Crystal, Space group, Method, Remark, Result
H2HgGeO4, Pmc21, PBEsol, -, volume of the unit cell (Z = 2) 154.5 Å³
FeGaSn, F-43m, PBEsol, not the ground state; doubtful, unit cell volume 203.4 Å³; number of formula units Z 4
Ge2Sb2S5, Cm, PET-OMAD-S (machine-learned potential), -, unit cell volume 404.7 Å³; number of atoms in the cell 18
RbAgTa2O6, R3, r2SCAN, -, unit cell volume (hexagonal axes) 498.3 Å³; number of atoms in the cell 30
NaLaHf2S6, C2/m, r2SCAN, -, unit cell volume (Z = 2) 524.8 Å³
AlMoPt6, P4/mmm, EAM (force field), -, unit cell volume 121.3 Å³; number of formula units Z 1
BeFe2Si, P4/mmm, r2SCAN+rVV10, -, cell volume 37.99 Å³; number of atoms in the cell 4
MgSn2, R32, r2SCAN, -, cell volume (hexagonal axes) 449.0 Å³; number of atoms in the cell 18
BeHgS2, R3m, MACE-MPA-0 (machine-learned potential), -, unit-cell volume (hexagonal axes) 242.3 Å³; number of atoms in the cell 12
ZrPtNi2Si4, Pm, r2SCAN, -, unit-cell volume (Z = 1) 116.4 Å³; volume per atom 14.55 Å³
Cu4Al4Se7S, Imm2, PBEsol, -, cell volume V 670.6 Å³; number of atoms in the cell 32
AgCuIn, P3m1, MACE-MPA-0 (machine-learned potential), -, volume of the conventional unit cell 52.88 Å³; number of formula units Z 1
GeSiN2O, Cm, PBEsol, -, unit cell volume (Z = 4) 256.4 Å³
Pd3AgAuIn, P3m1, MACE-MPA-0 (machine-learned potential), -, unit-cell volume 102.6 Å³; number of formula units Z 1; volume per atom 17.10 Å³
BiO(IO3) (bismuth oxide iodate), Pca21, vdW-DF-cx, -, unit cell volume 351.6 Å³; number of atoms in the cell 24
KCd2Mg2As3, R-3m, r2SCAN, -, volume of the conventional unit cell (hexagonal axes) 619.1 Å³; number of formula units Z 3
YMn2GeSi, I4mm, r2SCAN, -, volume of the conventional unit cell 174.0 Å³; number of formula units Z 2
Cr2IrO6, P42/mnm, r2SCAN, -, unit-cell volume 178.0 Å³; number of formula units Z 2
Ho3CuSi2, Pnma, r2SCAN, -, cell volume 522.0 Å³; number of atoms in the cell 24; volume per atom 21.75 Å³
V3Ru2Ir, C2/m, r2SCAN, -, volume of the conventional unit cell (Z = 2) 162.6 Å³
TaNbMoP3, Amm2, PBEsol, -, cell volume V 180.6 Å³; number of formula units Z 2
Al2AsSb, Cm, PBEsol, -, unit cell volume 208.3 Å³; number of formula units Z 2
SrN2, I4/mmm, r2SCAN+rVV10, -, conventional cell volume (6 atoms) 91.14 Å³
TaMoRuCo5, Amm2, PBEsol, -, volume of the unit cell 189.1 Å³; number of formula units Z 2